| formula | space group | case | functional | result |
|---|---|---|---|---|
| half-Heusler SnPtZr | - | - | PBEsol | lowest zone-center optical phonon frequency (negative if imaginary) 167.9 cm-1; average κL at 300 K 16.75 W/(m·K); directionally averaged lattice thermal conductivity at 300 K without isotope scattering 17.59 W/(m·K) |
| Hf2NbRh6Zn3 | Immm | - | PBEsol | lowest zone-center optical phonon frequency (negative if imaginary) 76.73 cm-1 |
| chalcopyrite MgSiAs2 | - | biaxially strained by +1.5% in the (001) plane | PBEsol | lowest zone-center optical phonon frequency (negative if imaginary) 73.45 cm-1 |
| trigonal HgKCsF6 | P3m1 | constrained to the CsRbHgF6 lattice | PBEsol | lowest zone-center optical phonon frequency (negative if imaginary) -36.14 cm-1 |
| trigonal Ga2Ni2MgLa | P-3m1 | under 9 GPa | HSEsol | lowest zone-center optical phonon frequency (negative if imaginary) 114.0 cm-1 |
| Li3CeBi2 | P-3m1 | -0.75% biaxial strain in the (10-10) plane | PET-OMat-S (machine-learned potential) | lowest zone-center optical phonon frequency (negative if imaginary) 62.17 cm-1 |
| Mg2SSe | R-3m | - | r2SCAN | lowest zone-center optical phonon frequency (negative if imaginary) 137.8 cm-1; average κL at 300 K 5.703 W/(m·K); lattice thermal conductivity κ⊥ (normal to c) at 300 K 5.735 W/(m·K); c-axis lattice thermal conductivity at 300 K 5.637 W/(m·K); directionally averaged lattice thermal conductivity at 300 K without isotope scattering 5.867 W/(m·K) |
| rhombohedral BeK2RbCsAs2 | R3m | - | PBEsol | lowest zone-center optical phonon frequency (negative if imaginary) 30.82 cm-1 |
| GeAs2Te4 | R-3m | +1.2% biaxial strain in the (0001) plane | r2SCAN+rVV10 | lowest zone-center optical phonon frequency (negative if imaginary) -76.87 cm-1 |
| Nb3Ti2Mo2 | R-3m | - | PBEsol | lowest zone-center optical phonon frequency (negative if imaginary) 123.1 cm-1 |
| Ba3CaSe4 | P4/mmm | -4.5% uniaxial strain along [110], other dimensions held | PBEsol | lowest zone-center optical phonon frequency (negative if imaginary) 35.84 cm-1; direction-averaged optical dielectric constant 5.770; directionally averaged long-wavelength refractive index 2.402 |
| cubic CuPtTiMg | F-43m | - | HSE12s | lowest zone-center optical phonon frequency (negative if imaginary) 90.06 cm-1 |
| AlB2-type CrB2 | - | - | r2SCAN | lowest zone-center optical phonon frequency (negative if imaginary) 421.9 cm-1 |
| monoclinic SnTi2PbSrO8 | Cm | constrained to the SrCaTi2SnO8 lattice | HSE06 | lowest zone-center optical phonon frequency (negative if imaginary) 63.16 cm-1 |
| tetragonal TaP | I41md | - | vdW-DF2 | lowest zone-center optical phonon frequency (negative if imaginary) 125.1 cm-1 |
| trigonal Cd3BeTe4 | P3m1 | - | PBEsol | lowest zone-center optical phonon frequency (negative if imaginary) 23.33 cm-1 |